Computed values

Ti-Mn-Ir compound Ti2MnIr (Fm-3m) by DFT-r2SCAN -> unit-cell volume 222.9 Å³, number of formula units Z 4
Zn8SSe7 (P3m1) by Stillinger-Weber (force field) -> cell volume V 358.6 Å³, number of formula units Z 1
cadmium(II) telluride (CdTe) (C2) by PET-OMat-S (machine-learned potential) -> cell volume V 387.8 Å³, number of formula units Z 6
Li4CaB10O16(OH)4 (Pnc2) by DFT-r2SCAN -> unit cell volume (Z = 2) 680.2 Å³
ThCr2Si2-type BaCo2As2 (I4/mmm) by SevenNet-0 (machine-learned potential) -> unit cell volume 199.9 Å³, number of atoms in the cell 10, volume per atom 19.99 Å³
AlIn3As4 (aluminum indium arsenide) (P-43m) by DFT (LDA) -> cell volume 209.2 Å³, number of formula units Z 1
LaMoN2 (P4/mmm) by DFT (LDA) -> volume of the unit cell (4 atoms) 54.83 Å³, volume per atom 13.71 Å³
CaHF (Pmc21) by N12 -> cell volume V 141.1 Å³, number of atoms in the cell 12
orthorhombic CaCl2 (Pnnm) by DFT-PBE -> unit cell volume (Z = 2) 174.6 Å³
double perovskite LiSm2OsO6 by DFT-r2SCAN -> cell volume (20 atoms) 237.4 Å³
Ba2MgSb2 (Cmc21) by DFT-PBEsol -> unit cell volume 742.8 Å³, number of atoms in the cell 20
CsKCd2As2 (P3m1) by rSCAN -> unit cell volume (6 atoms) 214.1 Å³